Simulation summary

CrCo2InC in P4/mmm by r2SCAN -> mean Bader basin volume (Cr) 10.2 Å³, mean Bader basin volume (Co) 11.5 Å³, mean Bader basin volume (In) 16.7 Å³, mean Bader basin volume (C) 9.2 Å³